formula; space group; method; result
Hg₂V₉B₁₆; Immm; r²SCAN; unit cell volume (54 atoms) 484.9 Å³
Cd₄Hg₂S₃Se₃; P3m1; Stillinger-Weber (force field); "unit cell volume 315.9 Å³; number of formula units Z 1; volume per atom 26.32 Å³"
CsCl-type rubidium iodide; Pm3̄m; PET-OMAD-S (machine-learned potential); unit cell volume (2 atoms) 82.47 Å³
1T-platinum disulphide; -; rev-vdW-DF2; "unit cell volume 54.36 Å³; number of atoms in the cell 3"
K2PdSe2; Cmc21; r²SCAN; "unit cell volume 558.7 Å³; number of atoms in the cell 20"
Rb10K9In(N3)20; P1; r²SCAN+rVV10; "unit cell volume 1360 Å³; number of atoms in the cell 80"
Sn₂MgSr; Pnma; r²SCAN; "unit cell volume 478.4 Å³; number of formula units Z 4; volume per atom 29.90 Å³"
Ga₅Al₃As₇Sb; Pm; MACE-MPA-0+D3(BJ) (machine-learned potential); "unit cell volume 376.3 Å³; number of atoms in the cell 16"
NpScTl₂Se₄; P2/m; r²SCAN+rVV10; "unit cell volume 223.0 Å³; number of formula units Z 1"
Pd₃Pt₄Si; I4/mmm; PET-OMat-S (machine-learned potential); unit cell volume (Z = 2) 240.5 Å³
AgRaPoF; P4/nmm; GGA-PBEsol; unit cell volume (8 atoms) 210.3 Å³
NaGaO2; P63/mmc; PET-OMAD-S (machine-learned potential); "unit cell volume 98.90 Å³; number of atoms in the cell 8; volume per atom 12.36 Å³"
B₄N₃As; Imm2; PBE+D3(BJ); "unit cell volume 173.6 Å³; number of atoms in the cell 16"
B₂NSb; P6̄m2; LDA; "unit cell volume (Z = 1) 58.02 Å³; volume per atom 14.50 Å³"
In₂PSb; P3m1; PET-OMat-S (machine-learned potential); "unit cell volume 125.6 Å³; number of formula units Z 1"
iron trichloride; Pnnm; r²SCAN+U+rVV10; "unit cell volume 343.7 Å³; number of formula units Z 4"